Computed values

Task: estimate the r²SCAN result for Fr2AmB2O7 (C2/c).
Answer: volume of the conventional unit cell (48 atoms) 861.1 Å³

Q: What does r²SCAN+U give for Ir$_2$NiF$_9$ (P321)?
A: The volume of the conventional unit cell (12 atoms) is 153.6 Å³.